Simulation summary

## CuInSn (space group P4mm), 1 GPa
WC results
theoretical band gap: 0.00 eV

## Na₂CaZn₂S₄ (space group C2/m)
r2SCAN meta-GGA results
r2SCAN gap without the coupling: 2.77 eV

## YPt₄ZnAl₂ (space group R3̄m)
r2SCAN meta-GGA results
plasma frequency: 5.26 eV
rms Fermi velocity: 7.67 ×10⁵ m/s
resistivity times mean free path: 14.1 ×10⁻¹⁶ Ω m²
lowest plasma frequency: 3.50 eV
highest plasma frequency: 5.95 eV
resistivity times mean free path along best axis: 10.9 ×10⁻¹⁶ Ω m²

## KZrF₅ (space group P1̄)
r2SCAN meta-GGA results
electrons per atom (filled shells, K 3p): 6.0
band centre from the valence band top (filled shells, K 3p): -9.03 eV
electrons per atom (filled shells, Zr 4d): 1.5
band centre from the valence band top (filled shells, Zr 4d): -2.84 eV
electrons per atom (filled shells, F 2p): 5.6
band centre from the valence band top (filled shells, F 2p): -1.53 eV

## C₁₂H₁₀N₂NiO₄ (space group C2/c)
r²SCAN+rVV10 results
elastic constant (C11): 21.9 GPa
elastic constant (C12): 9.8 GPa
elastic constant (C13): 10.2 GPa
elastic constant (C22): 14.5 GPa
elastic constant (C23): 12.9 GPa
elastic constant (C33): 15.1 GPa

## hexagonal boron nitride, complex of the B vacancy and a Mg-for-B substitution
r2SCAN meta-GGA results
remark: Mg_B–v_B(-4) may not be converged; Mg_B–v_B can rearrange into a lower defect; v_B(-3) may not be converged; v_B can rearrange into a lower defect
binding energy (positive if they attract) (Mg_B(-1) + v_B(-3) → Mg_B–v_B(-4)): 0.35 eV

## Sr2Pt2Al3 (space group C2/m)
r2SCAN meta-GGA results
elastic constant (C46): 4.9 GPa

## rynersonite (calcium metatantalate)
r2SCAN meta-GGA results
mean linear thermal expansion at 300 K: 8.1 ppm/K
mean linear thermal expansion from 300 to 1000 K: 9.4 ppm/K
fully quasi harmonic thermal expansion at 300 K: 8.5 ppm/K
mean Gruneisen parameter at 300 K: 1.30
thermal pressure at 300 K: 3.3 MPa/K
zero point swelling: 0.68 % of volume